Simulation summary

According to PBE+U, SbNi3F12 (No. 229) has a cell volume V (Z = 2) of 484.8 Å³.
At the LDA level, BiSI (bismuth thioiodide) (No. 156) shows a cell volume V of 91.65 Å³ and a number of atoms in the cell of 3.